Task: estimate the r2SCAN+rVV10 result for Y2H2BrCl3 in P3m1.
Answer: nearest neighbours (Y–H) 2.17 Å, nearest neighbours (Y–Cl) 2.78 Å and nearest neighbours (H–Br) 2.89 Å

Task: estimate the r2SCAN+rVV10 result for CrSiS3 in R-3.
Answer: nearest neighbours (Si–S) 2.14 Å and nearest neighbours (Cr–S) 2.45 Å

Task: estimate the r²SCAN result for Pt5La7 in C2/m.
Answer: nearest neighbours (La–Pt) 2.93 Å

Q: What does r2SCAN+rVV10 give for LaTlCs2Br6 in P21/c?
A: The nearest neighbours (La–Br) is 2.93 Å, the nearest neighbours (Tl–Br) is 3.21 Å and the nearest neighbours (Cs–Br) is 3.60 Å.

Q: What does r²SCAN give for AgMg4La in P-62m?
A: The nearest neighbours (Mg–Ag) is 2.70 Å and the nearest neighbours (La–Ag) is 3.17 Å.

Q: What does r²SCAN give for Ba3Si3ON5Cl in Cc?
A: The nearest neighbours (Si–N) is 1.70 Å, the nearest neighbours (Si–O) is 1.74 Å, the nearest neighbours (Ba–N) is 2.76 Å and the nearest neighbours (Ba–Cl) is 2.96 Å.

Q: What does r²SCAN give for Ga2Pd2Ba in P21/c?
A: The nearest neighbours (Pd–Ga) is 2.45 Å and the nearest neighbours (Ba–Pd) is 3.25 Å.

Q: What does r²SCAN give for CuGdSi in P63/mmc?
A: The nearest neighbours (Cu–Si) is 2.36 Å and the nearest neighbours (Gd–Cu) is 3.08 Å.

Q: What does r²SCAN give for Np2ClF5 in Immm?
A: The nearest neighbours (Np–F) is 2.25 Å and the nearest neighbours (Np–Cl) is 3.13 Å.

Q: What does r2SCAN+rVV10 give for BaPbBr4 in P4/mmm?
A: The nearest neighbours (Pb–Br) is 3.20 Å and the nearest neighbours (Ba–Br) is 3.29 Å.

Q: What does r2SCAN+rVV10 give for Pt3IrLa8Te4 in R-3m?
A: The nearest neighbours (La–Ir) is 2.92 Å, the nearest neighbours (La–Pt) is 2.97 Å and the nearest neighbours (La–Te) is 3.30 Å.

Q: What does r2SCAN+U give for MgMn2O9P2 in Pnma?
A: The nearest neighbours (P–O) is 1.50 Å, the nearest neighbours (Mn–O) is 1.87 Å and the nearest neighbours (Mg–O) is 2.02 Å.